Computed values

Calculations on YB$_4$ (P4/mbm, tetragonal) with PET-OMATPES (a learned potential that was trained on r2SCAN), at its own relaxed structure and not DFT's yield a volume of the conventional unit cell (Z = 4) of 203.2 Å³.
With LDA, we obtain for Pt (Fm$\bar{3}$m, cubic) a volume of the conventional unit cell of 58.82 Å³ and a number of atoms in the cell of 4.
Calculations on InSbO3 (Pnma) with r2SCAN+rVV10 yield a volume of the conventional unit cell of 266.2 Å³ and a number of atoms in the cell of 20.
Calculations on Mg$_2$ZrIn$_4$ (I4/mmm, tetragonal) with r2SCAN+rVV10 yield a volume of the conventional unit cell of 332.9 Å³ and a number of formula units Z of 2.
With PBE, we obtain for LiAgClBr (P4/mmm, tetragonal) a volume of the conventional unit cell of 87.73 Å³ and a number of formula units Z of 1.
With PBE, we obtain for CaC$_2$-I (I4/mmm, tetragonal) a volume of the conventional unit cell of 97.05 Å³ and a number of atoms in the cell of 6.
With PBE, we obtain for GaAl2As3 (P3m1) a volume of the conventional unit cell (Z = 1) of 142.2 Å³ and a volume per atom of 23.71 Å³.
Calculations on Y$_8$Ru$_2$CoNi (P422, tetragonal) with r²SCAN yield a volume of the conventional unit cell (Z = 1) of 288.7 Å³.
Calculations on B2 YZn (Pm$\bar{3}$m, cubic) with PBE yield a volume of the conventional unit cell (Z = 1) of 45.88 Å³.
With HSE06, we obtain for Li$_2$TiN$_2$ (Ibam, orthorhombic) a volume of the conventional unit cell (20 atoms) of 229.0 Å³.
Calculations on ordered CaSn$_{0.5}$Ge$_{0.5}$Te$_2$ (Cm, monoclinic) with r2SCAN+rVV10 yield a volume of the conventional unit cell of 503.2 Å³ and a number of atoms in the cell of 16.
With MACE-MPA-0 (machine-learned potential), we obtain for In$_3$O$_4$ (Fd$\bar{3}$m, cubic) a volume of the conventional unit cell (56 atoms) of 834.4 Å³ and a volume per atom of 14.90 Å³.